DFT results

In experiments on BaNiS2 (tetragonal, P4/nmm), the density is 4.93 g/cm³ (single crystal, from cell volume, X-ray). orthorhombic BaNiS2 (space group No. 63) was studied in r2SCAN+rVV10, where its density equals 4.59 g/cm³ and its cohesive energy equals 4.77 eV/atom.
In experiments on MoO2 (P21/c), the density is 6.534 g/cm³. Within r2SCAN+U, rutile MoO2 is found to have a density of 6.13 g/cm³ and a states at Fermi level of 0.095 per eV per atom.
trigonal NeTl2Ca3O4 (space group No. 164) was studied in DFT (r2SCAN), where its density equals 5.56 g/cm³, its energy above competing phases equals 9 meV/atom and its cohesive energy equals 4.31 eV/atom.
Within r2SCAN+rVV10, rhombohedral HoOCl (space group No. 166) is found to have a density of 6.38 g/cm³ and an energy above competing phases of -116 meV/atom.
Within r2SCAN+rVV10, trigonal Pb6Al2Ge6O21 (space group No. 150) is found to have a density of 6.96 g/cm³, an energy above competing phases of 26 meV/atom and a cohesive energy of 5.05 eV/atom.
hexagonal Li2TiAgB4 (space group No. 187) was studied in r2SCAN+rVV10, where its density equals 4.17 g/cm³, its cohesive energy equals 5.10 eV/atom and its states at Fermi level equals 0.165 per eV per atom.
Within DFT-PBEsol, monoclinic Ga3PAsSb (space group No. 8) is found to have a density of 5.138 g/cm³, a mean distance to the nearest neighbour of 2.421 Å, a lattice constant a of 13.44 Å, a lattice constant b of 4.054 Å, a lattice constant c of 5.730 Å and a β of the conventional cell of 115.2 °.
triclinic Cs3As7 (space group No. 1) was studied in DFT (r2SCAN), where its density equals 3.82 g/cm³, its energy above competing phases equals 41 meV/atom and its cohesive energy equals 2.68 eV/atom.
Within r2SCAN+rVV10, orthorhombic Mn2Cu2BeP2 (space group No. 63) is found to have a density of 5.98 g/cm³, an energy above competing phases of 87 meV/atom, a cohesive energy of 4.02 eV/atom and a states at Fermi level of 0.25 per eV per atom.
K3Mn2P2F (space group P4/nmm) was studied in DFT (r2SCAN), where its density equals 2.85 g/cm³, its energy above competing phases equals 24 meV/atom and its cohesive energy equals 3.31 eV/atom.
When Rh2O3 (Pbca) is measured, the density is 8.19 g/cm³ (III, orthorhombic, X-ray density, metastable at room temperature, X-ray diffraction). Within DFT (r2SCAN), β-Rh2O3 is found to have a density of 8.13 g/cm³, an energy above competing phases of -33 meV/atom and a cohesive energy of 4.77 eV/atom.
As measured, Cr2O3 (R-3c) has a density of 5.1 g/cm³. Within r2SCAN+U, orthorhombic Cr2O3 (space group No. 71) is found to have a density of 4.93 g/cm³ and an energy above competing phases of 64 meV/atom.